Computed values

[HSE] Ga in place of Si at the interface of NiSi2(110) on Si(110), 1.59×10¹⁴ per cm² (remark: an idealized interface; the same calculation in r2SCAN failed its lab check): Schottky barrier height change for electrons relative to the clean interface = -0.01 eV
[HSE] hydrogen at an interfacial interstitial position in the TiN(111)/GaN(101̄0) contact, 3.03×10¹⁴ cm⁻² (remark: a lone dopant may differ; an idealized interface; the same calculation in r2SCAN failed its lab check on Si and Ge): Schottky barrier height change for electrons relative to the clean interface = -0.10 eV